DFT results

V2CoPt6 (space group Fmmm) by r2SCAN → main component V<sub>zz</sub> of the EFG tensor at V -2.05 ×10²¹ V/m², V quadrupolar asymmetry parameter η<sub>Q</sub> 0.29, V quadrupolar coupling magnitude 2.58 MHz, highest nuclear quadrupole resonance frequency of vanadium 0.548 MHz, main component V<sub>zz</sub> of the EFG tensor at Co -3.30 ×10²¹ V/m², Co quadrupolar asymmetry parameter η<sub>Q</sub> 0.01